Calculated properties

[r2SCAN+rVV10] KTlPb (space group Imma, no. 74): cell volume (12 atoms) = 400.8 Å³
[r2SCAN+SOC] rutile niobium dioxide (space group P4_2/mnm, no. 136): unit cell volume (Z = 2) = 70.62 Å³, volume per atom = 11.77 Å³
[PET-OMat-S (machine-learned potential)] In2ClBr (space group R-3m, no. 166): cell volume V (hexagonal axes) = 427.6 Å³, number of formula units Z = 3, volume per atom = 35.63 Å³
[MACE-MPA-0 (machine-learned potential)] SrNi2Ag3 (space group P6/mmm, no. 191): volume of the conventional unit cell = 116.5 Å³, number of atoms in the cell = 6
[GGA-PBEsol] Fe4Co4Pt (space group Imm2, no. 44): unit cell volume = 205.4 Å³, number of formula units Z = 2, volume per atom = 11.41 Å³
[GGA-PBEsol] Sc2BeAs (space group Pmmn, no. 59): unit cell volume = 295.4 Å³, number of atoms in the cell = 16
[r²SCAN] Hf4Ir4BiSb3 (space group P-43m): volume of the unit cell = 253.4 Å³, number of atoms in the cell = 12
[PET-OMAD-S (machine-learned potential)] T′-phase lanthanum cuprate: cell volume V (Z = 2) = 198.7 Å³
[GGA-PBEsol] silver oxide (Ag2O) (space group Fm-3m, no. 225): cell volume V = 180.5 Å³, number of atoms in the cell = 12, volume per atom = 15.04 Å³
[r²SCAN] Sc6OsTe2 (space group P-62m): unit cell volume = 200.0 Å³, number of atoms in the cell = 9
[PET-OMat-S (machine-learned potential)] ordered Zr0.5Ti0.5Si2 (space group Amm2, no. 38): unit cell volume (12 atoms) = 187.3 Å³, volume per atom = 15.61 Å³
[LAK] GdNi (space group Cmcm, no. 63): unit-cell volume (Z = 4) = 174.3 Å³, volume per atom = 21.79 Å³